Simulation summary

MnCu3Au4 (Pmma) by r2SCAN with spin–orbit coupling → κ (magnetic hardness) 2.25, theoretical limit of the magnetic energy product (BH)_max 36 kJ/m³, total spin magnetisation (μ₀M_spin) 0.42 T
FePd2Pt (P4/mmm) by r2SCAN with spin–orbit coupling → κ (magnetic hardness) 1.72, theoretical limit of the magnetic energy product (BH)_max 170 kJ/m³, total spin magnetisation (μ₀M_spin) 0.93 T